[r2SCAN+rVV10 shifted to the HSE06 gap] PuSc2Cs3Te6 in C2/m: calculated onset above band gap = 0.34 eV, onset of direct absorption at 10 per μm = 2.59 eV, direct absorption at 589 nm = 2.0 per μm, efficiency of an ideal solar cell 0.5 μm thick by direct absorption = 16.8 %
[r2SCAN meta-GGA] RhNi2Ba in Pmmn: interband ε2 (0.5 eV) = 69, interband ε2 (0.75 eV) = 53, interband ε2 (1 eV) = 32, interband ε2 (1.25 eV) = 27, interband ε2 (1.5 eV) = 22, interband ε2 (2 eV) = 13